DFT results

| Formula | Symmetry | Theory | Unit cell volume (hexagonal axes) [Å³] | Number of formula units Z |
|---|---|---|---|---|
| SrSn₃S₄ (strontium tin sulfide) | R3m, #160 | r²SCAN | 659.0 | 3 |